Y₅Mo₂O₁₂ in C2, No. 5 was studied in Boltzmann equation in r2SCAN+U (remark: without scattering by spins), where its ratio of the best direction's lattice thermal conductivity to the worst's at 300 K by the Boltzmann equation in r2SCAN+U equals 1.29, its lattice thermal conductivity in its worst direction at 300 K by the Boltzmann equation in r2SCAN+U equals 1.74 W/(m K) and its mean lattice thermal conductivity in r2SCAN+U at 300 K equals 1.96 W/(m K).